{"compound": "Hf1 Zr2", "space_group": "P-62m, #189", "method": "DFT (r2SCAN)", "ρλ figure of merit along the worst transport axis [×10⁻¹⁶ Ω m²]": 18.1}